## ZnSb₂ (Pna2₁, orthorhombic), temperature: 900, bands: hse06, carriers: electrons, doping: 19
strained cells' levels (r2SCAN, without spin-orbit coupling) results
conduction-band deformation potential: 1.5 eV

## CdZnSb4 (P212121)
strained cells' levels (r2SCAN, without spin-orbit coupling) results
conduction-band deformation potential: 1.4 eV

## HfSe2 (P-3m1)
strained cells' levels (r2SCAN, without spin-orbit coupling) results
conduction-band deformation potential: 3.1 eV

## 1T-SnSe2 (P-3m1), temperature: 300, bands: hse06, carriers: electrons, doping: 19
strained cells' levels (r2SCAN, without spin-orbit coupling) results
conduction-band deformation potential: 2.0 eV

## LiNbO3-type zinc metastannate (R3c, rhombohedral), temperature: 300, bands: hse06, carriers: electrons, doping: 19
strained cells' levels (r2SCAN, without spin-orbit coupling) results
conduction-band deformation potential: 8.1 eV